Simulation summary

Compound	Space group	Method	Remark	Result
ZnO	R3m	r2SCAN with spin–orbit coupling	The undoped crystal's own electrons and holes change the coefficient by 10 μV/K or more up to 10¹⁸ per cm³ at 900 K, and the second set's often at heavier doping and lower temperature too. Those values hang on the gap, and on giving electrons and holes the same relaxation time. r2SCAN usually makes a gap too narrow. HSE06 gives these bands a gap of 2.47 eV	ratio of electrical conductivity to relaxation time at 900 K without doping 0.0062 ×10¹⁸ per Ω m s
Ca3LaP2N	Immm	r2SCAN with spin–orbit coupling	The undoped crystal's own electrons and holes change the coefficient by 10 μV/K or more up to 10¹⁸ per cm³ at 900 K, and the second set's often at heavier doping and lower temperature too. Those values hang on the gap, and on giving electrons and holes the same relaxation time. r2SCAN usually makes a gap too narrow. HSE06 gives these bands a gap of 1.41 eV	ratio of electrical conductivity to relaxation time at 600 K without doping 0.0012 ×10¹⁸ per Ω m s; ratio of electrical conductivity to relaxation time at 900 K without doping 0.038 ×10¹⁸ per Ω m s